[MACE-MPA-0 (machine-learned potential)] Ba2TiPbO6 (P4mm, no. 99): volume of the conventional unit cell (Z = 1) = 150.5 Å³
[vdW-DF2] Cd4SnSb (P4/mmm): volume of the conventional unit cell = 198.1 Å³, number of atoms in the cell = 6
[PBEsol+U] scheelite-type YVO4: cell volume (Z = 4) = 281.5 Å³
[r²SCAN+rVV10] BiZn6IO8F8 (P2/m, no. 10): cell volume = 276.0 Å³, number of formula units Z = 1
[MACE-MPA-0 (machine-learned potential)] HfZr2TiO8 (C222, no. 21): volume of the unit cell = 336.4 Å³, number of formula units Z = 2, volume per atom = 14.01 Å³
[DFT (r2SCAN)] Mn2FeGe (Cmcm, no. 63): volume of the conventional unit cell (16 atoms) = 206.9 Å³, volume per atom = 12.93 Å³
[DFT (r2SCAN)] La3Mg4Si4 (Immm, no. 71): unit cell volume (22 atoms) = 501.8 Å³
[rev-vdW-DF2] CdGeS2 (I4/mcm): unit cell volume (16 atoms) = 413.8 Å³